DFT results

At the PET-MAD-S 1.6 (machine-learned potential) level, tetragonal Cd₃HgS₃Se (No. 123) shows a unit cell volume of 169.0 Å³ and a number of formula units Z of 1.
At the DFT-r2SCAN level, orthorhombic ordered Cs₂.₅Na₀.₅H₂F (No. 65) shows a unit cell volume of 681.9 Å³ and a number of atoms in the cell of 24.
According to DFT (LDA), tetragonal PbSnO₃ (No. 99) has a unit cell volume of 66.06 Å³ and a number of formula units Z of 1.
According to SevenNet-l3i5 (machine-learned potential), orthorhombic V₂MoC₂ (No. 36) has a unit cell volume of 206.2 Å³, a number of atoms in the cell of 20 and a volume per atom of 10.31 Å³.
At the r2SCAN+U+rVV10 level, tetragonal CrO(PO₄) (No. 85) shows a unit cell volume of 152.5 Å³ and a number of formula units Z of 2.
At the r2SCAN+rVV10 level, rhombohedral Na₂SnCl₆ (No. 148) shows a unit cell volume (hexagonal axes, Z = 3) of 681.2 Å³.
According to DFT-HSE06, tetragonal NiTeO (No. 129) (remark: doubtful: it relaxed to a cell whose proportions differ from the given one's by over 8%) has a unit cell volume (Z = 2) of 127.2 Å³ and a volume per atom of 21.21 Å³.
At the DFT-r2SCAN level, filled skutterudite CaFe₄Sb₁₂ shows a unit cell volume of 778.6 Å³ and a number of formula units Z of 2.
At the MACE-MPA-0 (machine-learned potential) level, LaYZnAl (Imm2) shows a unit cell volume of 201.9 Å³ and a number of formula units Z of 2.
At the DFT-PBE level, trigonal PdPtSbBi (No. 156) shows a unit cell volume (Z = 1) of 91.24 Å³.
At the DFT-r2SCAN level, tetragonal CuIn₂AsTe₂ (No. 119) shows a unit cell volume (Z = 2) of 356.7 Å³ and a volume per atom of 29.73 Å³.
According to PET-OMat-S (machine-learned potential), orthorhombic HfSe (No. 63) has a unit cell volume of 154.7 Å³ and a number of atoms in the cell of 8.